{"formula": "C10H10O4Te2", "sg": "P-1", "case": "external pressure of 1 GPa", "xc": "HSE06+D3", "mean electron effective mass [m_e]": 1.16}
{"formula": "AgCu2TaS4", "sg": "P-42m", "xc": "DFT-r2SCAN", "mean electron effective mass [m_e]": 1.20}
{"formula": "In2(BF4)F", "sg": "Cm", "xc": "r²SCAN+rVV10", "mean electron effective mass [m_e]": 0.15}
{"formula": "Ga4SnTe7", "sg": "Pmn21", "xc": "r²SCAN+rVV10", "mean electron effective mass [m_e]": 0.71}